DFT results

Crystal, Symmetry, Method, Remark, Result
Au5Ni4, "I4/mmm, no. 139", SevenNet-0 (machine-learned potential), doubtful: it relaxed to a cell whose proportions differ from the given one's by over 8%, cell volume (Z = 2) 269.0 Å³
Sr2PtAl2Ga, P-6m2, LDA, -, unit cell volume 144.7 Å³; number of formula units Z 1
TaMoCo6, "P-6m2, no. 187", r²SCAN, -, unit cell volume (8 atoms) 91.20 Å³
BaAlSiO4F, "P2_1/c, no. 14", r²SCAN, -, conventional cell volume (32 atoms) 480.3 Å³